Computed values

Ag5Al in Pmmn, orthorhombic, neutral silver vacancy (site 1 of 3), 24-atom simulation cell | DFT-LDA | density of states within about 0.4 eV of the Fermi level 0.310 states/eV per atom
Ba5In2Al3Sn in P-6m2 | r2SCAN meta-GGA | states at the Fermi level per eV per atom of its element (Ba 5d) 0.29 | states at the Fermi level per eV per atom of its element (In 5s) 0.028 | states at the Fermi level per eV per atom of its element (In 5p) 0.50 | states at the Fermi level per eV per atom of its element (Al 3p) 0.27 | states at the Fermi level per eV per atom of its element (Sn 5s) 0.005 | states at the Fermi level per eV per atom of its element (Sn 5p) 0.38
BaSrAg2Te2F2 in P4mm, I on Te's site, site 1a at 0 0 0.81, in the growth that favours it most | r²SCAN with HSE06 band edges (remark: further charges may be stable) | formation energy with Fermi level in mid gap 1.21 eV
Fe5Co6Ir in Cmmm, 193Ir Mössbauer spectrum | r2SCAN meta-GGA | isomer shift against Ir metal (Ir) 0.78 mm/s
Ca(N3)2 in Fddd, O on N's site, site 32h at 0.03 0.31 1.0 | HSE06 hybrid DFT | transition level above valence band (+1/0) 1.94 eV | transition level below conduction band (+1/0) 2.82 eV | transition level above valence band (0/-1) 2.82 eV | transition level below conduction band (0/-1) 1.95 eV
Hf2TiAuC in P4/mmm, tetragonal | r2SCAN meta-GGA | wavelength (dip in reflectance) 530 nm | reflectance (dip in reflectance) 46 %
MgCdO2 in R3m, Li on Cd's site, in the growth that favours it most | r²SCAN with HSE06 band edges (remark: further charges may be stable) | formation energy with Fermi level at valence band top (charge +1) 1.27 eV | formation energy with Fermi level at valence band top (charge 0) 1.10 eV | formation energy with Fermi level at valence band top (charge -1) 2.08 eV
AgTi2(PO4)3 (silver titanium phosphate) in R-3c, rhombohedral, electron transport | r²SCAN + spin-orbit coupling (remark: The electrons are so heavy that they may hop rather than move in bands, which the calculation assumes) | Seebeck coefficient at 600 K (doping 1e+18 per cm³) -857 μV/K | Seebeck coefficient at 600 K (doping 1e+19 per cm³) -658 μV/K | Seebeck coefficient at 600 K (doping 1e+20 per cm³) -460 μV/K | Seebeck coefficient at 600 K (doping 1e+21 per cm³) -267 μV/K
HfGeO4 (hafnium germanate) in I-4m2, tetragonal | DFT (PBEsol) | shear modulus (Hill average) 60.46 GPa | Young's modulus (Hill average) 163.7 GPa | elastic constant C11 327.8 GPa | elastic constant C12 102.2 GPa | elastic constant C13 140.5 GPa
I4/mmm MoSi2(001) on P4/nmm BaZrN2(001) | r²SCAN+rVV10 | shortest distance across 3.24 Å | interface dipole 2.25 eV
Na2CeCrSe4 in P2/m | r2SCAN meta-GGA | energy above hull 91 meV/atom | cohesive energy 3.92 eV/atom | density 4.72 g/cm³
LaYSbS in R3m | r2SCAN meta-GGA | volume 28 Å³/atom
YTe2 in C2/m | HSE06 hybrid DFT | theoretical least direct gap 1.55 eV | theoretical band gap with spin-orbit coupling 0.71 eV
Co2Ni4B in Pbcm, orthorhombic | r2SCAN meta-GGA | formation energy -0.1 eV/atom
perovskite KMgF3 in Pm-3m, K on Mg's site | r²SCAN with HSE06 band edges (remark: further charges may be stable) | transition level above valence band (0/-1) 3.08 eV | transition level below conduction band (0/-1) 6.52 eV
C2/m CuAl(001) on Fm-3m NiO(100) | r²SCAN+rVV10 with HSE06 band edges (remark: this method failed a lab check: a barrier's change between two metals on one substrate) | electron barrier 1.81 eV | hole barrier 2.82 eV
LaZnSi in Pmmm, orthorhombic | r2SCAN meta-GGA | magnetic moment 0.1 μB/atom
MgHf in P4/nmm, tetragonal | r2SCAN meta-GGA (remark: metallic, and in good metals electrons carry most of the heat) | electronic thermal conductivity by Wiedemann Franz at 300 K 45 W/(m K) | bulk over shear modulus 1.63 | longitudinal sound speed 3.96 km/s | transverse sound speed 2.30 km/s | mean sound speed 2.56 km/s | Debye temperature 270 K | minimum lattice thermal conductivity 0.60 W/(m K)
CaPtGeSi2 in I4mm | r2SCAN meta-GGA | mean interband ε2 from 800 to 2500 nm 41
ZrCu3Si2 in C2/m, monoclinic | r2SCAN meta-GGA | interband ε2 (3 eV) 16 | interband ε2 (5 eV) 9.8
Cu3Sn in P6_3/mmc, hexagonal, palladium on the tin site, site fraction 1/6 | DFT (PBEsol) | density of states within about 0.4 eV of the Fermi level 0.302 states/eV per atom
MgIrAgAl in F-43m, cubic, at the lattice parameters of MgIrRhAl | r2SCAN meta-GGA | lowest optical phonon at the zone centre (negative if imaginary) 146.5 cm⁻¹ | electron-phonon coupling constant λ 0.218 | electrons' mean free path at 300 K 25.33 nm
Rb3TiCl6 in P-1, triclinic | HSE06 hybrid DFT | sizes of the largest moments within atomic spheres (Ti) 0.82 μB
CrN2 (chromium dinitride) in P6_3/mmc, hexagonal | r2SCAN meta-GGA | lattice thermal conductivity in its best direction at 300 K by the Boltzmann equation in r2SCAN 203.99 W/(m K) | rise in the lattice thermal conductivity in r2SCAN at 300 K with one isotope of each element 7.1 %
K2NiF4-type rubidium tetrachlorocadmate, p-type conduction | HSE06 + spin-orbit coupling | Seebeck coefficient at 300 K (doping 1e+18 per cm³) 604 μV/K | Seebeck coefficient at 300 K (doping 1e+19 per cm³) 408 μV/K | Seebeck coefficient at 300 K (doping 1e+20 per cm³) 235 μV/K | Seebeck coefficient at 300 K (doping 1e+21 per cm³) 138 μV/K
Cs3RbAg2Bi2 in Pm | LC-ωPBE (remark: without LO-TO splitting) | highest zone-center phonon 179 cm-1
CaRhF5 in C2/c, monoclinic | HSE06 hybrid DFT | theoretical band gap 3.1 eV
wurtzite gallium nitride in P6_3mc, hexagonal, indium on the gallium site paired with lithium on the gallium site | HSE06 hybrid DFT | binding energy (positive if they attract) (In_Ga(0) + Li_Ga(+1) → In_Ga–Li_Ga(+1)) 0.06 eV | binding energy (positive if they attract) (In_Ga(0) + Li_Ga(0) → In_Ga–Li_Ga(0)) 0.03 eV | binding energy (positive if they attract) (In_Ga(0) + Li_Ga(-1) → In_Ga–Li_Ga(-1)) 0.02 eV | binding energy (positive if they attract) (In_Ga(0) + Li_Ga(-2) → In_Ga–Li_Ga(-2)) 0.01 eV
cubic cesium lithium molybdate | r2SCAN meta-GGA | highest NQR line (O) 0.206 MHz
Mg6SnO8 in Fm-3m, cubic | PET-OMAD-S (machine-learned potential) | shear modulus (Hill average) 91.03 GPa | Young's modulus (Hill average) 221.3 GPa | elastic constant C11 220.7 GPa | elastic constant C12 84.25 GPa | elastic constant C44 110.4 GPa | Poisson's ratio (Hill average) 0.216
Li2MgNb4O8 (001) in P2/m, monoclinic | r2SCAN meta-GGA | surface energy 1.1 J/m2
CdIn2HfO6 in R3, rhombohedral | HSE06 hybrid DFT | theoretical smallest direct gap 3.692 eV | hole mass (harmonic mean over directions) 1.464 m_e